r²SCAN predicts that the (101̄7) face of Ca₃Mg₂Ni₁₃ in R3̄m, #166 has a surface energy σ of 1.56 J/m2.

r²SCAN gives the (114) surface of LaZnPO in P4/nmm a surface energy σ of 0.92 J/m2.

r²SCAN predicts that the (110) surface of Ca2BN2F in Pnma has a surface energy σ of 0.88 J/m2.

GGA-PBEsol gives the (110) surface of Ta3Pt4 in I4/mmm (11.9 Å film) a surface energy σ of 2.08 J/m2.

r2SCAN+rVV10 gives the (110) face of ordered CdSb₀.₅As₁.₅ in C2, #5 (remark: may be polar) a surface energy σ of 0.86 J/m2.

r²SCAN gives the (21-31) surface of SrPd5 in P6/mmm a surface energy σ of 1.42 J/m2.

r²SCAN predicts that the (103) face of Ca₅Si₃ in I4/mcm, #140 has a surface energy σ of 0.93 J/m2.

r2SCAN+rVV10 gives the (001) face of TlAlF₄ in P4/mmm, #123 (remark: may be polar) a surface energy σ of 2.13 J/m2.

r²SCAN gives the (001) surface of Ba5In5O12 in P-1 (ending in half a plane of O over BaInO) a surface energy σ of 0.38 J/m2.

r²SCAN gives the (100) face of CsNbS₅ in P2₁/c, #14 a surface energy σ of 0.11 J/m2.

HSE gives the (010) surface of Ni3CuSn3 in Cm (10.1 Å film) (remark: doubtful: it includes the strain energy of another functional's geometry) a surface energy σ of 1.15 J/m2.

r2SCAN+rVV10 predicts that the (011̄5) face of ordered Cd₀.₅Zn₀.₅Te in R3m, #160 (remark: may be polar) has a surface energy σ of 0.50 J/m2.

GGA-PBEsol predicts that the (213̄0) face of Zr₃Ta₂BeGa₃ in P6₃/mcm, #193 has a surface energy σ of 2.25 J/m2.

N12 gives the (101) surface of MoRh5Ga4 in P4/mmm (11.3 Å film) (remark: doubtful: it includes the strain energy of another functional's geometry) a surface energy σ of 2.25 J/m2.

r²SCAN predicts that the (110) face of Mg₄W₁₃Ru₁₂ in I4̄3m, #217 has a surface energy σ of 2.68 J/m2.

r²SCAN predicts that the (100) face of zircon-type ThGeO₄ has a surface energy σ of 0.86 J/m2.

r²SCAN predicts that the (001) face of MnP-type NiGe (5.7 Å film) has a surface energy σ of 1.50 J/m2.

vdW-DF2 predicts that the (100) face of Fe₂ZnAl in I4̄m2, #119 (7.2 Å film) (remark: doubtful: it includes the strain energy of another functional's geometry) has a surface energy σ of 1.59 J/m2.

r²SCAN predicts that the (100) face of CdBeO₂ in Pna2₁, #33 has a surface energy σ of 0.92 J/m2.

r²SCAN gives the (100) surface of SrRu2SiP in I4mm (8.2 Å film) a surface energy σ of 1.81 J/m2.

r²SCAN gives the (001) face of V₄CrC₄ in I4/m, #87 a surface energy σ of 1.90 J/m2.

r²SCAN gives the (001) face of ordered Ta₀.₆Nb₀.₄C in Immm, #71 (15.7 Å film) a surface energy σ of 3.57 J/m2.

r²SCAN gives the (001) face of Li₂Nb₃Ga₇O₂ in Pmma, #51 a surface energy σ of 0.55 J/m2.

r2SCAN+rVV10 gives the (100) face of Y₄SiS₃ in I4/mmm, #139 a surface energy σ of 0.89 J/m2.

r²SCAN predicts that the (112̄0) face of Ti₃VS₆ in R3̄, #148 has a surface energy σ of 0.75 J/m2.

GGA-PBEsol predicts that the (310) face of Ni₃ZnN in Pm3̄m, #221 (no spin) has a surface energy σ of 1.85 J/m2.

DFT-LDA gives the (101̄1) face of AlTa₁₁N₁₂ in R32, #155 a surface energy σ of 3.20 J/m2.

r²SCAN predicts that the (310) face of CdCN₂ in I4̄2d, #122 has a surface energy σ of 0.52 J/m2.

r2SCAN+rVV10 predicts that the (201) surface of Sr(OH)2 in Pnma has a surface energy σ of 0.45 J/m2.

r²SCAN gives the (213̄1) face of ThFe₄Co in P6̄m2, #187 a surface energy σ of 2.06 J/m2.

r²SCAN predicts that the (001) face of Ba₂IrO₄ in I4/mmm, #139 has a surface energy σ of 0.42 J/m2.

r²SCAN predicts that the (011̄5) face of Ba₃Ta₂O₈ in R3̄m, #166 has a surface energy σ of 0.61 J/m2.